First-principles data

- Ba<sub>2</sub>BiNbO<sub>6</sub> in R-3, +1% (0001) biaxial strain: r2SCAN+D3(BJ)-ATM (remark: without LO-TO splitting) highest Γ-point phonon frequency 746 cm-1
- glassy hafnium silicon lanthanum oxide (Si/(Hf+Si+La) = 0.39, La/(Hf+Si+La) = 0.15): r2SCAN+rVV10 (remark: a learned potential made the glass; this method failed its lab check; its conductivities tend to be low) κ<sub>AF</sub> at 600 K 0.709 W/mK
- Li5CuAl2 in R3m, spin-orbit: if heavy: r²SCAN logarithmic moment ω<sub>log</sub> of the Eliashberg spectral function at the r2SCAN level, after any spin-orbit correction 19.5 meV, clean-limit London penetration depth (r2SCAN, with any spin-orbit correction) 38 nm, clean-limit coherence length (r2SCAN, with any SOC correction) 412 nm, superconducting gap variation across the Fermi surface (r2SCAN, SOC-corrected where applicable) 35 %, r2SCAN λ⟨ω²⟩ with spin-orbit correction where applied 366 meV²
- Cs<sub>2</sub>NaTlF<sub>6</sub> in Fm-3m, holes: r2SCAN with spin–orbit coupling (remark: The holes are so heavy that they may hop rather than move in bands, which the calculation assumes) S (300 K, doping 1e+18 cm⁻³) 858 μV K⁻¹, S (300 K, doping 1e+19 cm⁻³) 660 μV K⁻¹, S (300 K, doping 1e+20 cm⁻³) 461 μV K⁻¹, S (300 K, doping 1e+21 cm⁻³) 263 μV K⁻¹
- Sc<sub>4</sub>Bi<sub>2</sub>AsSe in P2/m: r²SCAN volume-normalized absorption cross section of a small nanosphere in water (400–700 nm) 13 μm²/μm³, volume-normalized absorption cross section of a small nanosphere in water (700–1350 nm) 6.5 μm²/μm³
- RbAgFe2Cl8 in C2/m: r2SCAN+U+rVV10 electron effective mass 37.00 m_e
- CaZrS<sub>3</sub> in Pnma: r²SCAN hull distance 41 meV atom⁻¹, cohesive energy 5.35 eV atom⁻¹, density ρ 3.62 g/cm³
- Rb2HgTeS in P21/m: r2SCAN+rVV10 elastic constant C<sub>11</sub> 23.9 GPa, elastic constant C<sub>12</sub> 12.0 GPa, elastic constant C<sub>13</sub> 10.3 GPa, elastic constant C<sub>22</sub> 42.9 GPa, elastic constant C<sub>23</sub> 13.1 GPa, elastic constant C<sub>33</sub> 20.5 GPa